a photodiode's simulation (drift-diffusion, with HSE06's gap and AMSET on r2SCAN's bands) run on calcite-type ScBO3 [R-3c] finished: photodiode 3 dB bandwidth = 1.23 GHz, bandwidth-efficiency product (BEP) = 1.20 GHz, photodiode saturation current density = 317.8 A/cm², photodiode quantum efficiency (QE) at 193 nm = 98 %